DFT results

* CsYInSe3 (cesium yttrium indium selenide) (space group P21/m, #11): r²SCAN+rVV10 average volume per atom 33.3 Å^3/atom
* RuP2O7 (space group P-1): r²SCAN shifted to the HSE06 gap calculated E_onset − Eg 0.03 eV, photon energy at which the direct absorption coefficient reaches 10 μm⁻¹ 3.21 eV, α_direct at λ = 589 nm 0.00 per μm, ideal PCE at 0.5 μm absorber thickness (direct transitions only) 12.7 %